When CsGaCl4 (space group No. 88) is calculated with DFT (PBE), the cell volume V is 892.1 Å³ and the number of atoms in the cell is 24.

We ran DFT (r2SCAN) on Au2IrO3 (space group No. 12) and found that its cell volume V is 330.0 Å³ and its number of formula units Z is 4.